r2SCAN meta-GGA predicts that Zn<sub>3</sub>RuTi<sub>4</sub> [P4/mmm] has a D(E<sub>F</sub>) of 0.33 per eV per atom. r2SCAN meta-GGA predicts that Ba2MgZn3Si4 [P-4m2] has a D(E<sub>F</sub>) of 0.23 per eV per atom. r2SCAN meta-GGA predicts that Sn<sub>2</sub>NbTiSb<sub>2</sub> [P4mm] has a D(E<sub>F</sub>) of 0.34 per eV per atom. r2SCAN meta-GGA predicts that V7Mo [R-3m] has a D(E<sub>F</sub>) of 1.27 per eV per atom. r2SCAN meta-GGA predicts that SnPt<sub>2</sub>Ca<sub>8</sub> [C2/m] has a D(E<sub>F</sub>) of 0.47 per eV per atom. r2SCAN meta-GGA gives Pt<sub>9</sub>Sc<sub>2</sub>Sb [P4/mmm] a D(E<sub>F</sub>) of 0.50 per eV per atom. r2SCAN meta-GGA predicts that GaCuU [P6<sub>3</sub>/mmc] has a D(E<sub>F</sub>) of 0.81 per eV per atom. r2SCAN meta-GGA gives Sn<sub>2</sub>In<sub>2</sub>Sr [P-3m1] a D(E<sub>F</sub>) of 0.19 per eV per atom. r2SCAN meta-GGA gives NiCoMnSi [F-43m] a D(E<sub>F</sub>) of 0.34 per eV per atom. r2SCAN meta-GGA predicts that ZnIrLa<sub>3</sub> [Fmmm] has a D(E<sub>F</sub>) of 0.82 per eV per atom. r2SCAN meta-GGA predicts that GaNbScC [P-6m2] has a D(E<sub>F</sub>) of 0.32 per eV per atom. r2SCAN meta-GGA gives AuIr<sub>4</sub>La<sub>8</sub> [R-3m] a D(E<sub>F</sub>) of 0.86 per eV per atom. r2SCAN meta-GGA gives RuTi<sub>3</sub>Se<sub>6</sub> [R-3] a D(E<sub>F</sub>) of 0.53 per eV per atom. r2SCAN meta-GGA gives ZrCu4Al2 [P21/m] a D(E<sub>F</sub>) of 0.41 per eV per atom. r2SCAN meta-GGA gives SnAu<sub>2</sub>Cu<sub>2</sub> [P4/mbm] a D(E<sub>F</sub>) of 0.25 per eV per atom. r2SCAN meta-GGA predicts that In<sub>5</sub>Au<sub>3</sub>Ca<sub>2</sub> [Cmc2<sub>1</sub>] has a D(E<sub>F</sub>) of 0.40 per eV per atom. r2SCAN meta-GGA gives AlGaMg<sub>4</sub> [Amm2] a D(E<sub>F</sub>) of 0.35 per eV per atom. r2SCAN meta-GGA gives Al<sub>3</sub>ZnNi<sub>6</sub> [P2<sub>1</sub>/m] a D(E<sub>F</sub>) of 0.45 per eV per atom. r2SCAN meta-GGA predicts that Nb<sub>2</sub>TaTi<sub>4</sub> [P-1] has a D(E<sub>F</sub>) of 1.42 per eV per atom. r2SCAN meta-GGA gives VNi<sub>3</sub>SeS<sub>3</sub> [R3m] a D(E<sub>F</sub>) of 0.32 per eV per atom. r2SCAN meta-GGA predicts that Ni2Ir [P-3m1] has a D(E<sub>F</sub>) of 1.07 per eV per atom. r2SCAN meta-GGA predicts that PtTi<sub>3</sub>C<sub>2</sub> [P6<sub>3</sub>/mmc] has a D(E<sub>F</sub>) of 0.58 per eV per atom. r2SCAN meta-GGA gives In<sub>2</sub>TiHf<sub>3</sub>C<sub>2</sub> [P3m1] a D(E<sub>F</sub>) of 0.25 per eV per atom. r2SCAN meta-GGA predicts that AlTiZrHf [I-4m2] has a D(E<sub>F</sub>) of 1.15 per eV per atom.